Computed values

[r²SCAN] KGaP4O12 (C2/m): average self-force constant of K = 30 N/m, average self-force constant of Ga = 293 N/m, average self-force constant of P = 1044 N/m, average self-force constant of O = 400 N/m
[r²SCAN] rhombohedral barium magnesium vanadium oxide BaMg2V2O8 (R-3): average self-force constant of Ba = 64 N/m, average self-force constant of Mg = 163 N/m, average self-force constant of V = 816 N/m, average self-force constant of O = 247 N/m
[r²SCAN] cubic magnesium chromium selenide MgCr5Se8 (F-43m): average self-force constant of Mg = 99 N/m, average self-force constant of Cr = 141 N/m, average self-force constant of Se = 119 N/m
[r2SCAN+U] monoclinic SrCaMnGaO5 (C2): average self-force constant of Sr = 134 N/m, average self-force constant of Ca = 125 N/m, average self-force constant of Mn = 313 N/m, average self-force constant of Ga = 365 N/m, average self-force constant of O = 186 N/m
[r²SCAN] A-site-ordered perovskite calcium copper ruthenate: average self-force constant of Ca = 67 N/m, average self-force constant of Cu = 257 N/m, average self-force constant of Ru = 411 N/m, average self-force constant of O = 201 N/m
[r²SCAN] O3-NaVS2: average self-force constant of Na = 41 N/m, average self-force constant of V = 123 N/m, average self-force constant of S = 115 N/m
[r2SCAN+U] Bi12NiO20 (C2): average self-force constant of Bi = 206 N/m, average self-force constant of Ni = 303 N/m, average self-force constant of O = 139 N/m
[r2SCAN+rVV10] orthorhombic manganese tin sulfide MnSnS3 (Pnma): average self-force constant of Mn = 175 N/m, average self-force constant of Sn = 82 N/m, average self-force constant of S = 108 N/m
[r2SCAN+rVV10] orthorhombic Ba2FeSbS5 (Pnma): average self-force constant of Ba = 63 N/m, average self-force constant of Fe = 206 N/m, average self-force constant of Sb = 135 N/m, average self-force constant of S = 101 N/m
[r²SCAN] monoclinic bismuth scandium oxide BiScO4 (P2/c): average self-force constant of Bi = 437 N/m, average self-force constant of Sc = 219 N/m, average self-force constant of O = 186 N/m
[r2SCAN+U] RbCr(C2O4)2·2H2O (C2/m): average self-force constant of Rb = 30 N/m, average self-force constant of Cr = 444 N/m, average self-force constant of H = 237 N/m, average self-force constant of C = 860 N/m, average self-force constant of O = 461 N/m
[r²SCAN] CrB-type scandium monosilicide (Cmcm): average self-force constant of Sc = 132 N/m, average self-force constant of Si = 153 N/m